When Ir3Ge7-type Mo3Sb7 is calculated with r2SCANh, the cell volume (40 atoms) is 879.6 Å³. When MoO5W (P-1) is calculated with r2SCAN+rVV10, the cell volume is 159.7 Å³ and the number of formula units Z is 2. We ran DFT-r2SCAN on Cr2Mo2N5 (I4/mmm) and found that its cell volume is 180.7 Å³ and its number of atoms in the cell is 18. We ran DFT-r2SCAN on rock-salt CdS (Fm-3m) and found that its cell volume (8 atoms) is 162.7 Å³ and its volume per atom is 20.34 Å³. We ran DFT-r2SCAN on In2N6Sc3Y (Amm2) and found that its cell volume is 299.3 Å³ and its number of formula units Z is 2. When AsFrS3 (Immm) is calculated with r2SCAN+rVV10, the cell volume (Z = 4) is 634.8 Å³. We ran SCAN on NaNGeO (R3m) and found that its cell volume (hexagonal axes) is 205.3 Å³, its number of atoms in the cell is 12 and its volume per atom is 17.11 Å³. We ran DFT (LDA) on La2MgSr (Pmm2) and found that its cell volume is 132.1 Å³ and its number of formula units Z is 1. We ran DFT-r2SCAN on HfO6PbSr2 (P4/mmm) and found that its cell volume is 145.7 Å³ and its number of atoms in the cell is 10. When Bi2Ga2In3 (C2/m) is calculated with DFT-r2SCAN (remark: doubtful: it relaxed to a cell whose proportions differ from the given one's by over 8%), the cell volume (14 atoms) is 396.1 Å³. We ran PET-OMat-S (machine-learned potential) on PbSSeSn (C2/m) and found that its cell volume (Z = 4) is 438.7 Å³. We ran MACE-MPA-0 (machine-learned potential) on NbMoB4 (Pmmm) and found that its cell volume (6 atoms) is 54.60 Å³ and its volume per atom is 9.099 Å³. We ran PET-OMAD-S (machine-learned potential) on CsCl-type Mg0.5Hg0.5 and found that its cell volume (2 atoms) is 40.53 Å³. When Ca2CsP2Rb (P4mm) is calculated with PBE0, the cell volume is 203.8 Å³, the number of formula units Z is 1 and the volume per atom is 33.97 Å³. We ran DFT-r2SCAN on WMo3N6 (P-31m) and found that its cell volume is 224.8 Å³ and its number of formula units Z is 2. When Ba2NbO6Sc (P4/mmm) is calculated with DFT-PBE, the cell volume is 142.8 Å³ and the number of formula units Z is 1. When Pd5Se2 (C2/c) is calculated with DFT-r2SCAN, the cell volume is 459.8 Å³, the number of formula units Z is 4 and the volume per atom is 16.42 Å³. We ran DFT-PBE on NdOSbZn (P4/nmm) and found that its cell volume is 169.5 Å³ and its number of atoms in the cell is 8. We ran DFT-PBEsol on In2Ga2AlP5 (Cm) and found that its cell volume is 442.6 Å³ and its number of atoms in the cell is 20. When epsilon-InSe (P-6m2) is calculated with r2SCAN+rVV10, the cell volume is 235.5 Å³, the number of atoms in the cell is 8 and the volume per atom is 29.44 Å³. When ordered Ta0.5Nb0.5C (P-3m1) is calculated with DFT-PBE, the cell volume is 47.29 Å³, the number of atoms in the cell is 4 and the volume per atom is 11.82 Å³. We ran r2SCAN+rVV10 on GeSb2Te4 (R3m) and found that its cell volume (hexagonal axes, 21 atoms) is 656.2 Å³ and its volume per atom is 31.25 Å³. When delta′-NNb is calculated with DFT (LDA), the cell volume (Z = 2) is 41.99 Å³. We ran DFT-HSE06 on AlLa2LuS6 (R3) and found that its cell volume (hexagonal axes) is 698.8 Å³ and its number of atoms in the cell is 30. When Ir3Ni3W2 (P-6m2) is calculated with SevenNet-l3i5 (machine-learned potential), the cell volume (Z = 1) is 108.6 Å³. We ran DFT-r2SCAN on Ir7O48Sr24Zn (P-1) and found that its cell volume (Z = 1) is 1129 Å³. We ran DFT-r2SCAN on CSi2Sn3 (Cm) and found that its cell volume (12 atoms) is 271.7 Å³. When Ga4Mn3 (Immm) is calculated with DFT-PBEsol, the cell volume (14 atoms) is 190.2 Å³. We ran DFT-r2SCAN on CsLiO3Pu (P21/m) and found that its cell volume is 216.0 Å³ and its number of formula units Z is 2. When YFeSi (P4/nmm) is calculated with DFT-HSE06, the cell volume is 104.7 Å³ and the number of formula units Z is 2. We ran PET-OMAD-S (machine-learned potential) on AsPtSbSr (Cm) and found that its cell volume is 770.2 Å³, its number of formula units Z is 8 and its volume per atom is 24.07 Å³. We ran PET-MAD-S 1.6 (machine-learned potential) on Pt2ScZn (I4/mmm) and found that its cell volume is 125.4 Å³ and its number of atoms in the cell is 8.